Fm-3m PtIn2(110) deposited on Pbca ZnAs(010) by r²SCAN+rVV10 (remark: this method failed a lab check: work of separation) => interfacial work of separation 1.39 J m-2
CrSr2O5 in C2/m by DFT (r2SCAN) => closest Cr–O contact distance 1.63 angstrom, closest Sr–O contact distance 2.29 angstrom